DFT results

PET-OMat-S (machine-learned potential) gives PbSe₆Sn₅ (C2/m) (+3.6% [001]/[010] shear strain) a wavenumber of the lowest-lying optical phonon at the Brillouin zone centre (negative if imaginary) of -46.78 1/cm.

r2SCAN predicts that a chemically disordered alloy of Ni₁₋ₓIrₓ (x = 0.254) (Fm3̄m) has a site-averaged size of the atomic-sphere spin moment on nickel of 0.80 μB and a site-averaged size of the atomic-sphere spin moment on iridium of 0.46 μB.

r2SCAN+rVV10 gives AlAsSe₃ (C2/m) an electron effective mass along b of 0.13 m₀, a conduction-band effective mass 7° off the bc-plane normal of 0.41 m₀ and an electron effective mass in a direction tilted 7 degrees from the c axis of 4.0 m₀.

r2SCAN+rVV10 gives CCa₄N₄ (Pnma) a modulus of elasticity in shear of 30 GPa and an elastic modulus of 78 GPa.

r2SCAN+rVV10 predicts that Cl₆CsRb₂Y (P2₁/c) has a Bader partial charge averaged over Cs sites of 0.87 e, a Bader partial charge averaged over Rb sites of 0.87 e, a Bader partial charge averaged over Y sites of 2.19 e and a Bader partial charge averaged over Cl sites of -0.80 e.

r2SCAN + SOC predicts that CoPdTiZr (P4mm) has a local orbital moment on Zr for spin quantisation along the c axis of -0.003 μB, a local orbital moment on Ti for spin quantisation along the c axis of -0.006 μB, a local orbital moment on Co for spin quantisation along the c axis of 0.044 μB, a local orbital moment on Pd for spin quantisation along the c axis of 0.001 μB, a Zr orbital moment for magnetization along the a axis of 0.002 μB and a Ti orbital moment for magnetization along the a axis of -0.004 μB.

r2SCAN + SOC gives hole carriers in ErKO₂ (R3̄m) a maximum power factor divided by relaxation time at 300 K of 25 ×10¹⁰ W/(m K² s), a maximum power factor divided by relaxation time at 600 K of 44 ×10¹⁰ W/(m K² s) and a maximum power factor divided by relaxation time at 900 K of 53 ×10¹⁰ W/(m K² s).

r2SCAN+rVV10 predicts that a film of Cs(110) [Im3̄m] on PbF₂(110) [Fm3̄m] has a shortest interfacial contact distance of 2.80 Å and an interface dipole of -0.310 eV.